Calculated properties

compound; space group; case; theory; remark; result
iodosyl trifluoride (IOF3); #19; conduction electrons; r²SCAN with spin–orbit coupling; -; maximum PF/τ at 900 K 15 ×10¹⁰ W/(m K² s)
Sb3O4F; #14; holes; r²SCAN with spin–orbit coupling; -; "maximum PF/τ at room temperature 4.7 ×10¹⁰ W/(m K² s); maximum PF/τ at 600 K 10 ×10¹⁰ W/(m K² s); maximum PF/τ at 900 K 16 ×10¹⁰ W/(m K² s)"
CdCu2SiTeS3; #8; holes; HSE06 with spin–orbit coupling; -; "maximum PF/τ at room temperature 16 ×10¹⁰ W/(m K² s); maximum PF/τ at 600 K 38 ×10¹⁰ W/(m K² s); maximum PF/τ at 900 K 57 ×10¹⁰ W/(m K² s)"
calcium magnesium tungsten nitride CaMg2WN4; #31; holes; r²SCAN with spin–orbit coupling; -; "maximum PF/τ at room temperature 25 ×10¹⁰ W/(m K² s); maximum PF/τ at 600 K 36 ×10¹⁰ W/(m K² s); maximum PF/τ at 900 K 36 ×10¹⁰ W/(m K² s)"
β-boron oxide; -; conduction electrons; r²SCAN with spin–orbit coupling; -; peak τ-scaled power factor σS²/τ at room temperature under the constraint abs(S) ≥ 100 μV K⁻¹ 3.4 ×10¹⁰ W/(m K² s)
Ca(PF6)F; P-1; holes; HSE06 with spin–orbit coupling; The holes are so heavy that they may hop rather than move in bands, which the calculation assumes; "maximum PF/τ at room temperature 11 ×10¹⁰ W/(m K² s); maximum PF/τ at 600 K 9.3 ×10¹⁰ W/(m K² s); maximum PF/τ at 900 K 8.7 ×10¹⁰ W/(m K² s)"
cadmoindite (cadmium indium sulfide); -; holes; HSE06 with spin–orbit coupling; -; "maximum PF/τ at room temperature 35 ×10¹⁰ W/(m K² s); maximum PF/τ at 600 K 46 ×10¹⁰ W/(m K² s); maximum PF/τ at 900 K 56 ×10¹⁰ W/(m K² s)"
zinc hafnium nitride ZnHfN2; #141; holes; r²SCAN with spin–orbit coupling; -; "maximum PF/τ at room temperature 16 ×10¹⁰ W/(m K² s); maximum PF/τ at 600 K 43 ×10¹⁰ W/(m K² s); maximum PF/τ at 900 K 68 ×10¹⁰ W/(m K² s)"
thallium lutetium sulfide TlLuS2; #166; conduction electrons; HSE06 with spin–orbit coupling; -; "maximum PF/τ at room temperature 12 ×10¹⁰ W/(m K² s); maximum PF/τ at 600 K 32 ×10¹⁰ W/(m K² s); maximum PF/τ at 900 K 55 ×10¹⁰ W/(m K² s)"
C3H4LiN7O; P-1; electrons; HSE06 with spin–orbit coupling; -; "maximum PF/τ at room temperature 5.0 ×10¹⁰ W/(m K² s); maximum PF/τ at 600 K 9.5 ×10¹⁰ W/(m K² s); maximum PF/τ at 900 K 12 ×10¹⁰ W/(m K² s)"
strontium magnesium antimonide SrMg2Sb2; #164; conduction electrons; HSE06 with spin–orbit coupling; -; "maximum PF/τ at room temperature 15 ×10¹⁰ W/(m K² s); maximum PF/τ at 600 K 41 ×10¹⁰ W/(m K² s); maximum PF/τ at 900 K 69 ×10¹⁰ W/(m K² s)"
ZnIn3AsTe4; P1; holes; HSE06 with spin–orbit coupling; -; "maximum PF/τ at room temperature 5.6 ×10¹⁰ W/(m K² s); maximum PF/τ at 600 K 16 ×10¹⁰ W/(m K² s); maximum PF/τ at 900 K 29 ×10¹⁰ W/(m K² s)"
Ga2Te2Se; #9; holes; r²SCAN with spin–orbit coupling; -; "maximum PF/τ at room temperature 4.6 ×10¹⁰ W/(m K² s); maximum PF/τ at 600 K 14 ×10¹⁰ W/(m K² s); maximum PF/τ at 900 K 24 ×10¹⁰ W/(m K² s)"
wurtzite-derived MoZn3N4; -; conduction electrons; HSE06 with spin–orbit coupling; -; "maximum PF/τ at room temperature 20 ×10¹⁰ W/(m K² s); maximum PF/τ at 600 K 34 ×10¹⁰ W/(m K² s); maximum PF/τ at 900 K 39 ×10¹⁰ W/(m K² s)"
CsMnO4; Pnma; electrons; r²SCAN with spin–orbit coupling; The electrons are so heavy that they may hop rather than move in bands, which the calculation assumes; "maximum PF/τ at room temperature 8.8 ×10¹⁰ W/(m K² s); maximum PF/τ at 600 K 9.0 ×10¹⁰ W/(m K² s); maximum PF/τ at 900 K 7.5 ×10¹⁰ W/(m K² s)"
La-Zn-Sn compound LaZnSn; #194; conduction electrons; HSE06 with spin–orbit coupling; -; "maximum PF/τ at 600 K 7.1 ×10¹⁰ W/(m K² s); maximum PF/τ at 900 K 12 ×10¹⁰ W/(m K² s)"
Y6TeO12; #148; holes; r²SCAN with spin–orbit coupling; -; "maximum PF/τ at room temperature 17 ×10¹⁰ W/(m K² s); maximum PF/τ at 600 K 20 ×10¹⁰ W/(m K² s); maximum PF/τ at 900 K 19 ×10¹⁰ W/(m K² s)"
MgPSe2S; C2/m; electrons; r²SCAN with spin–orbit coupling; -; "maximum PF/τ at room temperature 18 ×10¹⁰ W/(m K² s); maximum PF/τ at 600 K 41 ×10¹⁰ W/(m K² s); maximum PF/τ at 900 K 61 ×10¹⁰ W/(m K² s)"
rock-salt PbSe; Fm-3m; holes; HSE06 with spin–orbit coupling; -; "maximum PF/τ at room temperature 33 ×10¹⁰ W/(m K² s); maximum PF/τ at 600 K 85 ×10¹⁰ W/(m K² s); maximum PF/τ at 900 K 140 ×10¹⁰ W/(m K² s)"
CuPtGaO4; Imma; electrons; r²SCAN with spin–orbit coupling; The undoped crystal's own electrons and holes change the coefficient by 10 μV/K or more up to 10¹⁹ per cm³ at 600 K and up to 10²⁰ at 900 K, and the second set's often at heavier doping and lower temperature too. Those values hang on the gap, and on giving electrons and holes the same relaxation time. r2SCAN usually makes a gap too narrow. HSE06 gives these bands a gap of 1.43 eV; "maximum PF/τ at room temperature 13 ×10¹⁰ W/(m K² s); maximum PF/τ at 600 K 34 ×10¹⁰ W/(m K² s); maximum PF/τ at 900 K 51 ×10¹⁰ W/(m K² s)"
C10H10LiNO3; #5; conduction electrons; r²SCAN with spin–orbit coupling; -; "maximum PF/τ at room temperature 12 ×10¹⁰ W/(m K² s); maximum PF/τ at 600 K 14 ×10¹⁰ W/(m K² s); maximum PF/τ at 900 K 14 ×10¹⁰ W/(m K² s)"
tetragonal strontium magnesium tungstate; -; holes; HSE06 with spin–orbit coupling; -; "maximum PF/τ at room temperature 29 ×10¹⁰ W/(m K² s); maximum PF/τ at 600 K 55 ×10¹⁰ W/(m K² s); maximum PF/τ at 900 K 67 ×10¹⁰ W/(m K² s)"
SrCF; #12; conduction electrons; r²SCAN with spin–orbit coupling; -; "maximum PF/τ at room temperature 10 ×10¹⁰ W/(m K² s); maximum PF/τ at 600 K 32 ×10¹⁰ W/(m K² s); maximum PF/τ at 900 K 55 ×10¹⁰ W/(m K² s)"
strontium palladium titanium oxide Sr4PdTi3O12; #2; conduction electrons; r²SCAN with spin–orbit coupling; The undoped crystal's own electrons and holes change the coefficient by 10 μV/K or more up to 10¹⁸ per cm³ at 900 K, and the second set's often at heavier doping and lower temperature too. Those values hang on the gap, and on giving electrons and holes the same relaxation time. r2SCAN usually makes a gap too narrow; peak τ-scaled power factor σS²/τ at 600 K under the constraint abs(S) ≥ 100 μV K⁻¹ 15 ×10¹⁰ W/(m K² s)